First-principles data

We ran PBEsol+DMFT on monoclinic ordered Ta0.5Nb0.5SeS (No. 8) (m/n superlattice, m = 1, n = 1) and found that its γel is 4.215 mJ/(mol K²).

When tetragonal SnCo2Ti (No. 123) (+0.5% equibiaxial strain in (001)) is calculated with PBEsol+DMFT, the γel is 28.368 mJ/(mol K²).

We ran PBEsol+DMFT on tetragonal InPt6Co (No. 123) (+0.5% equibiaxial strain in (001)) (remark: not the ground state) and found that its γel is 64.432 mJ/(mol K²).

We ran PBEsol+DMFT on 1T-VSeS (P3m1) and found that its γel is 10.299 mJ/(mol K²).

We ran r2SCAN+U on triclinic V3Zn2O8 (No. 1) and found that its S_vib at 50 K is 13 J/(mol K), its S_vib at 100 K is 51 J/(mol K), its S_vib at 200 K is 144 J/(mol K), its S_vib at 298 K is 230 J/(mol K), its S_vib at 600 K is 421 J/(mol K) and its S_vib at 1000 K is 578 J/(mol K).

When tetragonal InIrMg2Ba (No. 123) is calculated with r2SCAN meta-GGA, the energy above hull (E_hull) is 50 meV atom⁻¹, the cohesion energy is 3.40 eV per atom, the DOS at the Fermi level is 0.46 per eV per atom, the band-structure Sommerfeld coefficient γ_band is 5.35 mJ/(mol K²), the ρ is 6.02 g/cc and the E_form (SOC) is -0.397 eV per atom.

When cubic AlRuCoTi (No. 216) is calculated with r2SCAN meta-GGA, the S_vib at 50 K is 2.4 J/(mol K), the S_vib at 100 K is 17.2 J/(mol K), the S_vib at 200 K is 58.0 J/(mol K), the S_vib at 298 K is 90.8 J/(mol K), the S_vib at 600 K is 155.6 J/(mol K) and the S_vib at 1000 K is 205.6 J/(mol K).

When AgCuNi2O4 (P-6m2) is calculated with PBEsol+DMFT, the γel is 76.152 mJ/(mol K²).

When cubic Ru6Ti2B (No. 225) is calculated with PBEsol+DMFT, the γel is 34.731 mJ/(mol K²).

When tetragonal Ta5As4 (No. 87) is calculated with r2SCAN meta-GGA, the energy above hull (E_hull) is 0.0 meV atom⁻¹, the cohesion energy is 6.29 eV per atom, the DOS at the Fermi level is 0.29 per eV per atom, the band-structure Sommerfeld coefficient γ_band is 6.21 mJ/(mol K²), the ρ is 12 g/cc and the E_form (SOC) is -0.603 eV per atom.

When a-Fe–Ni–P (50 at.% Fe, 33 at.% Ni and 17 at.% P) is calculated with r2SCAN meta-GGA (remark: a learned potential made the glass), the S_vib(300 K) is 3.52 k_B per atom and the zero-point vibrational energy (ZPVE) is 38.3 meV atom⁻¹.

We ran r2SCAN meta-GGA on Ta6Nb5Ir (Immm) and found that its energy above hull (E_hull) is 10 meV atom⁻¹, its cohesion energy is 7.43 eV per atom, its DOS at the Fermi level is 0.93 per eV per atom, its band-structure Sommerfeld coefficient γ_band is 26.2 mJ/(mol K²), its ρ is 13.74 g/cc and its E_form (SOC) is -0.182 eV per atom.

When V14WFe (Cmmm) is calculated with r2SCAN meta-GGA, the energy above hull (E_hull) is 17 meV atom⁻¹, the cohesion energy is 4.90 eV per atom, the DOS at the Fermi level is 1.25 per eV per atom, the band-structure Sommerfeld coefficient γ_band is 47.0 mJ/(mol K²), the ρ is 7.45 g/cc and the E_form (SOC) is -0.021 eV per atom.

When orthorhombic SnZn2Ca2 (No. 71) is calculated with r2SCAN meta-GGA, the energy above hull (E_hull) is 90 meV atom⁻¹, the cohesion energy is 2.51 eV per atom, the DOS at the Fermi level is 0.36 per eV per atom, the band-structure Sommerfeld coefficient γ_band is 4.30 mJ/(mol K²), the ρ is 4.55 g/cc and the E_form (SOC) is -0.440 eV per atom.

We ran r2SCAN meta-GGA on Mg4Sn3 (Immm) and found that its energy above hull (E_hull) is 138 meV atom⁻¹, its cohesion energy is 2.46 eV per atom, its DOS at the Fermi level is 0.35 per eV per atom, its band-structure Sommerfeld coefficient γ_band is 5.81 mJ/(mol K²), its ρ is 4.62 g/cc and its E_form (SOC) is -0.085 eV per atom.

We ran PBEsol+DMFT on tetragonal AlIrCoTi (No. 93) and found that its γel is 18.996 mJ/(mol K²).

When orthorhombic MoCuTeO6 (No. 18) is calculated with r2SCAN+rVV10, the constant-volume heat capacity at 50 K is 33.3 J/(mol K), the constant-volume heat capacity at 100 K is 81.0 J/(mol K), the constant-volume heat capacity at 200 K is 139.5 J/(mol K), the constant-volume heat capacity at 298 K is 171.0 J/(mol K), the constant-volume heat capacity at 600 K is 206.1 J/(mol K) and the constant-volume heat capacity at 1000 K is 216.9 J/(mol K).

We ran PBEsol+DMFT on rhombohedral NbYP2 (No. 166) and found that its γel is 4.204 mJ/(mol K²).

When orthorhombic Al6Y5La (No. 71) is calculated with r2SCAN meta-GGA, the energy above hull (E_hull) is 54 meV atom⁻¹, the cohesion energy is 4.26 eV per atom, the DOS at the Fermi level is 0.37 per eV per atom, the band-structure Sommerfeld coefficient γ_band is 10.3 mJ/(mol K²) and the ρ is 4.29 g/cc.

When orthorhombic Au6ZrSc (No. 25) is calculated with r2SCAN meta-GGA, the energy above hull (E_hull) is 2 meV atom⁻¹, the cohesion energy is 4.40 eV per atom, the DOS at the Fermi level is 0.38 per eV per atom, the band-structure Sommerfeld coefficient γ_band is 7.20 mJ/(mol K²), the ρ is 15.11 g/cc and the E_form (SOC) is -0.640 eV per atom.

We ran r2SCAN meta-GGA on hexagonal Ti4AuN3 (No. 194) and found that its energy above hull (E_hull) is 23 meV atom⁻¹, its cohesion energy is 6.15 eV per atom, its DOS at the Fermi level is 0.34 per eV per atom, its band-structure Sommerfeld coefficient γ_band is 6.32 mJ/(mol K²), its ρ is 7.85 g/cc and its E_form (SOC) is -1.595 eV per atom.

When orthorhombic Co4Ir3 (No. 71) (under 6 GPa pressure) is calculated with PBEsol+DMFT, the γel is 50.554 mJ/(mol K²).

When trigonal WMn2Sr3O9 (No. 164) is calculated with r2SCAN+U, the energy above hull (E_hull) is 0.0 meV atom⁻¹, the DOS at the Fermi level is 0.02 per eV per atom, the band-structure Sommerfeld coefficient γ_band is 0.9 mJ/(mol K²), the ρ is 6.33 g/cc and the Fermi-level DOS including spin-orbit effects is 0.03 per eV per atom.

When Li2SeO4·H2O (P21) is calculated with r2SCAN meta-GGA, the constant-volume heat capacity at 50 K is 30 J/(mol K), the constant-volume heat capacity at 100 K is 66 J/(mol K), the constant-volume heat capacity at 200 K is 123 J/(mol K), the constant-volume heat capacity at 298 K is 159 J/(mol K), the constant-volume heat capacity at 600 K is 204 J/(mol K) and the constant-volume heat capacity at 1000 K is 223 J/(mol K).